Computed values

LuCoH6 in R-3m by r²SCAN → formation energy -0.36 eV per atom
Ga$_2$RhTi$_2$ in P4/mbm by r²SCAN → field gradient Vzz (Ga) 2.44 ×10²¹ V/m², field gradient's asymmetry (Ga) 0.44, quadrupole coupling size (Ga) 10.1 MHz, highest NQR line (Ga) 5.20 MHz
monoclinic lead(II) selenate by r²SCAN → hole mass (at 13° from c) 1.4 m_e, hole mass (along b) 4.8 m_e, hole mass (at 13° from the normal to the bc plane) 11 m_e
Mg$_2$SrN$_2$ in P$\bar{3}$m1, free carriers (electrons) by HSE06 with spin–orbit coupling → Seebeck coefficient at 300 K (doping 1e+18 per cm³) -313 μV/K, Seebeck coefficient at 300 K (doping 1e+19 per cm³) -148 μV/K, Seebeck coefficient at 300 K (doping 1e+20 per cm³) -108 μV/K, Seebeck coefficient at 300 K (doping 1e+21 per cm³) -40 μV/K
interface of Si$_{0.90625}$Ge$_{0.09375}$ with Si$_{0.6875}$Ge$_{0.3125}$, (001) orientation, at the in-plane lattice constant of Si by HSE06 with spin–orbit coupling → electron barrier from the first layer into the second 0.076 eV, hole barrier from the first layer into the second -0.226 eV, calculated first layer's gap 1.046 eV, calculated second layer's gap 0.896 eV
tricobalt nitride in P6$_3$22, +0.75% uniaxial strain parallel to [0001] by GGA-PBEsol (remark: without LO-TO splitting) → highest zone-center phonon 589 cm⁻¹
ThAcO$_2$N in P$\bar{3}$m1 by r2SCAN+rVV10 → density 9.88 g/cm³, energy above competing phases 23 meV/atom, cohesive energy 7.24 eV/atom
ordered Mg$_{0.2}$Cd$_{0.8}$Se in I$\bar{4}$ by phonons at Γ and the response to a field (r2SCAN+rVV10) → static permittivity, as AMSET was given it 9.0, polar phonon's effective energy 26 meV
FeBaB in P4/nmm by r2SCAN+rVV10 → volume 22.1 Å³ per atom
ordered In$_{0.125}$Ga$_{0.875}$As in F$\bar{4}$3m by r²SCAN → mean linear thermal expansion at 300 K 6.6 ppm/K, mean linear thermal expansion from 300 to 1000 K 7.1 ppm/K, fully quasi harmonic thermal expansion at 300 K 6.7 ppm/K, mean Gruneisen parameter at 300 K 0.82, thermal pressure at 300 K 1.4 MPa/K, zero point swelling 0.37 % of volume
Zn$_6$ZrSc$_5$ in Cmmm by r²SCAN → Curie Weiss temperature 89 K
(101)-oriented GaPt$_5$P surface in P4/mmm, terminated by half a layer of Pt, with Pt and Pt beneath by r²SCAN → work function 4.99 eV
Zn$_4$CoMn in C2/m by r²SCAN → mean Bader charge (Mn) 0.52 e, mean Bader charge (Co) -0.11 e, mean Bader charge (Zn) -0.10 e
ordered AlTa$_{0.5}$Nb$_{0.5}$S$_4$ in Immm by HSE → volume 20.0 Å³ per atom
Rb3H2I in P-3m1 by r2SCAN+rVV10 → formation energy -0.72 eV per atom
CoSO4 in Cmcm by r2SCAN+U → energy above hull 0.0 meV/atom, density 3.84 g/cm³; vs experimental value: density = 3.86 g/cm³ (α, 298 K, crystallographic)